triclinic Pt2AgAu4 (P1)
functional: DFT (r2SCAN)
energy above hull (E_hull): 30 meV per atom
cohesive energy of the solid: 3.99 eV/atom
electronic density of states at the Fermi level N(EF): 0.36 per eV per atom
bare electronic specific heat coefficient γ: 6.02 mJ/(mol K²)
mass per unit volume: 18.22 g cm⁻³
formation energy with SOC: -0.003 eV/atom